Within PBEsol, Mn3Ge [I4/mmm] (-1% biaxial strain in the (100) plane) (remark: not the ground state) is found to have a lowest optical phonon frequency at Γ (imaginary shown as negative) of 221.0 cm⁻¹.
Al2TeSe [No. 160] was studied in rev-vdW-DF2, where its C13 equals 9.71 GPa, its C33 equals 29.43 GPa, its C44 equals 7.91 GPa and its Poisson's ratio (Voigt–Reuss–Hill average) equals 0.250.
Within PBEsol, NaLiAg2HfS4 [P-42m] (-1% biaxial strain in the (001) plane) is found to have a lowest optical phonon frequency at Γ (imaginary shown as negative) of 41.41 cm⁻¹, an average high-frequency dielectric constant of 4.585, a long-wavelength refractive index n∞ averaged over polarisation directions of 2.141 and a birefringence (ne − no) of -0.216.
Within G0W0 with spin-orbit coupling, beryllium dibromide [No. 57] is found to have a calculated VBM–CBM gap of 7.20 eV.
CaRh2Al9 [I41/amd] was studied in r2SCAN, where its optical dielectric constant (real part, 633 nm) equals -2.2 and its imaginary permittivity ε″ at 633 nm equals 28.
Within r2SCAN, CoSbAs [No. 14] is found to have a hull distance of 0.0 meV per atom, a cohesive energy of 3.59 eV atom⁻¹, a crystallographic density Dx of 8.05 g/cm^3 and a formation energy with SOC of -0.211 eV atom⁻¹.
Within r2SCAN with HSE06 band edges, Cl on O's site in Y4Al2O9 [P21/c] (site 4e at 0.08 0.51 0.39) is found to have an unpaired-electron count n_unp at a net charge of +1 of 0.00, an unpaired-electron count n_unp at a net charge of 0 of 1 and an unpaired-electron count n_unp at a net charge of -1 of 0.00.
Mo2CoS4 [No. 15] was studied in r2SCAN, where its bulk modulus equals 103 GPa.
Within r2SCAN+rVV10, Sc2Ge (001) [No. 129] (film 22.3 angstroms in thickness) is found to have a work function φ of 3.10 eV.
HfSi [Cmcm] was studied in r2SCAN, where its smallest silicon–silicon separation d_min equals 2.42 Å and its nearest-neighbour Hf–Si distance equals 2.70 Å.
Within HSE06 + spin-orbit coupling, holes in Hf2Ni2GaBi [I-42d] is found to have a S at carrier concentration 1e+18 cm⁻³ and T = 900 K of -84 μV/K, a S at carrier concentration 1e+19 cm⁻³ and T = 900 K of 55 μV/K, a S at carrier concentration 1e+20 cm⁻³ and T = 900 K of 301 μV/K and a S at carrier concentration 1e+21 cm⁻³ and T = 900 K of 138 μV/K.
Within r2SCAN, Gd2UN4 [Pbam] is found to have an average spin moment per Gd atom including induced moments of 7 Bohr magnetons.
C14H13ClCuN2O6 [P-1] was studied in r2SCAN+rVV10, where its hull distance equals 214 meV per atom, its cohesive energy equals 5.00 eV atom⁻¹ and its crystallographic density Dx equals 1.89 g/cm^3.
P-4m2 AlInP2(001) [zincblende (100)] on Fm-3m BaS(100) was studied in r2SCAN+rVV10, where its work of separation W_sep equals 0.66 J m-2, its shortest distance across the interface equals 2.54 Å and its interface dipole barrier equals 1.39 eV.
Within r2SCAN with HSE06 band edges, chlorine incorporated on the sulfur sublattice (Cl_S) in BeMgS2 [No. 122] (defect formation energy minimized over growth conditions) (remark: further charges may be stable) is found to have a defect formation energy E^f for a mid-gap Fermi level of 0.30 eV.
Within r2SCAN + spin-orbit coupling, L12 HgTi3 is found to have an orbital moment per Ti atom (M ∥ a) of -0.003 Bohr magnetons.